Simulation summary

When NaAuSe2 (P21/c) is calculated with HSE06, the unit-cell volume (16 atoms) is 396.3 Å³ and the volume per atom is 24.77 Å³.